First-principles data

* Ba2Nb2O7 (Cmc2_1, orthorhombic), W(Nb), site 4a at 0 0.34 0.45: r²SCAN with HSE06 band edges (remark: further charges may be stable) number of singly occupied orbitals in the +1 charge state 0.00, number of singly occupied orbitals in the 0 charge state 1